{"formula": "La4P3Te", "sg": "P63/mmc, hexagonal", "xc": "r²SCAN+rVV10", "nearest-neighbour La–P distance [Å]": 2.93, "nearest-neighbour La–Te distance [Å]": 3.32}
{"formula": "CaAl3.6Ga0.4O7", "sg": "C2/c, monoclinic", "case": "chemically disordered alloy", "xc": "HSE06", "calculated bandgap [eV]": 5.65}
{"formula": "Sr2CaZn3", "sg": "P4/mmm", "xc": "r2SCAN", "resistivity ρ at 300 K [μΩ-cm]": 26.3}
{"formula": "thulium nitride (100)/zinc oxide (10-10) heterointerface", "xc": "r²SCAN+rVV10 with HSE06 band edges", "remark": "4f levels left out", "VBO (TmN relative to ZnO) [eV]": 2.07, "CBO (TmN relative to ZnO) [eV]": 0.49}
{"formula": "RhPd2Pt2", "sg": "C2/m, monoclinic", "xc": "r2SCAN", "number of electrons in occupied 4d states per Rh atom": 8.1, "centroid of the occupied Rh 4d PDOS (EF = 0) [eV]": -2.60, "number of electrons in occupied 4d states per Pd atom": 9.2, "centroid of the occupied Pd 4d PDOS (EF = 0) [eV]": -2.94, "number of electrons in occupied 5d states per Pt atom": 8.9, "centroid of the occupied Pt 5d PDOS (EF = 0) [eV]": -3.28}
{"formula": "CdSnBi2", "sg": "P4/mmm, tetragonal", "xc": "HSE06", "electronic density of states near the Fermi level (within about 0.2 eV) [states/eV per atom]": 0.443, "mean carrier speed at the Fermi energy [10⁵ m/s]": 10.64}
{"formula": "SrVP2O8", "sg": "C2/m, monoclinic", "xc": "HSE12s", "remark": "doubtful", "electron effective mass m* [mₑ]": 3.63}
{"formula": "Ti2V3Ru", "sg": "P63/mmc, hexagonal", "xc": "r2SCAN", "formation enthalpy [eV per atom]": -0.26}
{"formula": "Sc2HfIr", "sg": "Cmcm, orthorhombic", "xc": "r2SCAN", "imaginary part of the interband dielectric function at 0.5 eV": 51, "imaginary part of the interband dielectric function at 0.75 eV": 43, "imaginary part of the interband dielectric function at 1 eV": 39, "imaginary part of the interband dielectric function at 1.25 eV": 30, "imaginary part of the interband dielectric function at 1.5 eV": 25, "imaginary part of the interband dielectric function at 2 eV": 18}
{"formula": "a-O60La40", "case": "Co at an interstitial site (Co_i)", "xc": "HSE06", "remark": "this method missed its lab check; a learned potential made the glass", "σ of the vertical level E − EV over sites, q = +3 → +2 [eV]": 0.17, "σ of the vertical level E − EV over sites, q = +2 → +3 [eV]": 0.20, "σ of the vertical level E − EV over sites, q = +1 → +2 [eV]": 0.48, "σ of the vertical level E − EV over sites, q = 0 → +1 [eV]": 0.23}
{"formula": "Ge3O4", "sg": "P21/c", "xc": "rVV10", "lowest optical phonon frequency at Γ (imaginary shown as negative) [cm⁻¹]": 95.80}
{"formula": "ZrGe2O6", "sg": "C2/c, monoclinic", "case": "p-type carriers", "xc": "r²SCAN with spin–orbit coupling", "Seebeck coefficient at 300 K and a carrier concentration of 1e+18 cm⁻³ [uV/K]": 697, "Seebeck coefficient at 300 K and a carrier concentration of 1e+19 cm⁻³ [uV/K]": 498, "Seebeck coefficient at 300 K and a carrier concentration of 1e+20 cm⁻³ [uV/K]": 301, "Seebeck coefficient at 300 K and a carrier concentration of 1e+21 cm⁻³ [uV/K]": 118}
{"formula": "Ba3SnTeS4", "sg": "Cmcm, orthorhombic", "xc": "r²SCAN+rVV10 and r²SCAN", "wavenumber ν̃ of the most intense IR line [cm⁻¹]": 388, "maximum IR mode intensity [km/mol]": 470, "total IR intensity [km/mol]": 2619, "highest LO frequency of the IR-active modes [cm⁻¹]": 412}
{"formula": "Y10Sn3Sb3", "sg": "P-62m", "case": "(10-11) surface, ending in half a plane of Y over Sb", "xc": "r2SCAN", "work function φ [eV]": 3.15}
{"formula": "In6ReO12", "sg": "R-3", "case": "neutral O vacancy (4-fold site), 38-atom cell", "xc": "r2SCAN", "average outward movement of the atoms coordinating the defect site [Å]": 0.027, "largest displacement magnitude among host-lattice atoms [Å]": 0.409}
{"formula": "ZnGaAlTeSe3", "sg": "P1, triclinic", "xc": "r²SCAN+rVV10", "bulk/shear modulus ratio": 1.69, "P-wave velocity VP [km s⁻¹]": 4.01, "transverse wave speed cT [km s⁻¹]": 2.30, "average elastic wave velocity vm [km s⁻¹]": 2.56, "θD [K]": 259, "amorphous limit of the lattice thermal conductivity [W m-1 K-1]": 0.55}
{"formula": "NaTbO2", "sg": "I41/amd, tetragonal", "case": "electrons in the conduction band", "xc": "r²SCAN with spin–orbit coupling", "maximum S²σ/τ at 300 K for abs(S) ≥ 100 μV/K [×10¹⁰ W/(m K² s)]": 5.5}
{"formula": "K3VO3S", "sg": "P21/m, monoclinic", "case": "F-on-O substitution (F_O), site 2e at 0.69 0.25 0.52, in the growth that favours it most", "xc": "r²SCAN with HSE06 band edges", "defect formation energy of the +1 charge state for EF at the valence band edge [eV]": -1.44, "defect formation energy of the 0 charge state for EF at the valence band edge [eV]": 0.80}
{"formula": "BaYZn3GaO7", "sg": "P63mc", "case": "electrons", "xc": "HSE06 with spin–orbit coupling", "Seebeck coefficient at 300 K and a carrier concentration of 1e+18 cm⁻³ [uV/K]": -356, "Seebeck coefficient at 300 K and a carrier concentration of 1e+19 cm⁻³ [uV/K]": -171, "Seebeck coefficient at 300 K and a carrier concentration of 1e+20 cm⁻³ [uV/K]": -47}
{"formula": "SrSb4Se4", "sg": "P-3m1, trigonal", "xc": "HSE06 with spin-orbit coupling", "bandgap calculated using HSE06 with SOC [eV]": 0.12, "signed inversion gap at the HSE06 level (positive if normal, negative if inverted) [eV]": -0.26, "topological gap (HSE06) [eV]": 0.00}
{"formula": "ferroelectric lithium metaniobate", "case": "Ce-on-Li substitution (CeLi)", "xc": "r²SCAN with HSE06 band edges", "remark": "further charges may be stable", "trap level Et − Ev (2+/3+) [eV]": 3.17, "trap depth Ec − Et (2+/3+) [eV]": 1.86}
{"formula": "(101)-oriented MnFe2Co3 surface", "sg": "P4/mmm, tetragonal", "xc": "r2SCAN", "specific surface energy [J m-2]": 2.78}
{"formula": "NbCr2B2", "sg": "I4/mmm, tetragonal", "xc": "r2SCAN", "remark": "elastically unstable", "D_calc [g/cm^3]": 7.10}
{"formula": "Na7Tl", "sg": "Fm-3m", "case": "(100) surface", "xc": "r2SCAN", "specific surface energy [J m-2]": 0.26}
{"formula": "tricalcium tungstate (Ca3WO6)", "sg": "P21/c, monoclinic", "experimental value": "formation enthalpy -2933 kJ/mol (298 K)", "xc": "r²SCAN+rVV10", "formation enthalpy [eV per atom]": -3.11}
{"formula": "amorphous SiO2/largely crystalline HfO2 with an oxide layer whose cations are 75% Ce and 25% Sc", "xc": "r2SCAN", "remark": "a learned potential made the glass", "Vth shift [V]": -0.376, "thickness added by the inserted layer [Å]": 2.740, "ΔE per cation vs. crystalline oxide [eV]": 0.434}
{"formula": "BaLa2Se4", "sg": "Cmcm, orthorhombic", "xc": "HSE06", "calculated bandgap [eV]": 1.99}
{"formula": "Re8OsPt", "sg": "Pm", "xc": "HSE06", "calculated bandgap [eV]": 0.00}
{"formula": "Cr2Fe", "sg": "P-3m1, trigonal", "xc": "PBEsol+DMFT", "calculated bandgap [eV]": 0.00}
{"formula": "Mg4CdSe5", "sg": "P3m1, trigonal", "xc": "r²SCAN and r²SCAN+rVV10", "largest component of the Pockels tensor [pm/V]": 1.08, "largest EO figure of merit n³r [pm/V]": 10.6, "largest n³r divided by the dielectric constant along the field [pm/V]": 1.49}
{"formula": "(10-10)-oriented Y3AgAu2In3 surface", "sg": "P-62m, hexagonal", "case": "outermost layer In, subsurface Au", "xc": "r2SCAN", "work function φ [eV]": 4.42}
{"formula": "RbTaF6", "sg": "Fm-3m", "xc": "r2SCAN", "remark": "doubtful: two programs disagree under PBEsol", "mean distance d_avg of the 6 nearest atoms from the Rb site [Å]": 2.812}